With r2SCAN+rVV10, we obtain for K3Ce3GeS8 (space group R-3m) a net moment per formula unit of 1.00 μB.
Calculations on rocksalt NiO with revTPSS (remark: other calculations of this phase find no net moment) yield a total spin moment of 1.98 μB/formula unit.
With RPBE, we obtain for Co2B (space group I4/mcm, no. 140) a net moment per formula unit of 2.2 μB.
Calculations on LaScS2 (space group R-3m) with r2SCAN+rVV10 yield a net moment of 0.00 μB/formula unit.
Calculations on TiCrN2 (space group P-3m1) with RPBE (remark: another spin order may be lower) yield a magnetic moment per formula unit of 2.45 μB.
With r2SCAN+U, we obtain for AgCrF6 (space group P-1, no. 2) a net magnetic moment of 1.00 μB per formula unit.
Calculations on HfTi2VO8 (space group Immm, no. 71) with HISS (remark: another spin order may be lower) yield a magnetic moment of 1.00 μB per formula unit.
Calculations on Ba2TaAs3 (space group Pnma) with r2SCAN+rVV10 yield a total magnetic moment per formula unit of 0.00 μB.
Calculations on CoNi (space group Pm-3m, no. 221) with DFT-r2SCAN yield a total magnetic moment per formula unit of 2.57 μB.
With r2SCAN+rVV10, we obtain for IrTaNbO7 (space group Pna21, no. 33) a total spin moment per formula unit of 0.00 μB.
Calculations on Pr3SeS2 (space group P-3m1, no. 164) with r2SCAN+rVV10 (remark: 4f moments left out) yield a total spin moment per formula unit of 0.00 μB.
With DFT-r2SCAN, we obtain for CaHgSn (space group P63mc, no. 186) a net moment of 0.00 μB per formula unit.
Calculations on MoFeB2 (space group I41md) with DFT-r2SCAN (remark: another spin order may be lower) yield a total magnetic moment of 2.08 μB per formula unit.
With DFT-r2SCAN, we obtain for Al7Mn3 (space group P3m1, no. 156) (remark: another spin order may be lower) a total magnetic moment of 10.28 μB/formula unit.
Calculations on Ir4Cu2B3 (space group Amm2, no. 38) with DFT-PBE yield a magnetic moment per formula unit of 0.00 μB.
With DFT-r2SCAN, we obtain for Fe3B2 (space group Immm, no. 71) a total magnetic moment of 6.27 μB/formula unit.
With DFT-r2SCAN, we obtain for Ca2Mg2Pd (space group I4/mmm, no. 139) a total spin moment of 0.00 μB per formula unit.
With DFT-r2SCAN, we obtain for thiospinel CoRh2S4 (space group Fd-3m, no. 227) a net moment per formula unit of 0.00 μB.
With r2SCAN+rVV10, we obtain for Mg7Sn2Sb2 (space group R-3m, no. 166) a net magnetic moment per formula unit of 0.00 μB.
Calculations on Sc3SbO (space group Pm-3m) with r2SCAN+rVV10 yield a total spin moment of 0.00 μB/formula unit.
Calculations on DyPd2Ga (space group Pnma, no. 62) with DFT-r2SCAN (remark: 4f moments left out) yield a total spin moment of 0.00 μB per formula unit.
With r2SCAN+rVV10, we obtain for LaOS (space group C2/m) a total spin moment of 0.00 μB/formula unit.
Calculations on BaMnCu9As4 (space group C2/m) with DFT-PBE (remark: another spin order may be lower) yield a magnetic moment of 3.67 μB per formula unit.
With HSE06+D3, we obtain for Nb3Ir (space group Pm-3n) a total magnetic moment per formula unit of 0.00 μB.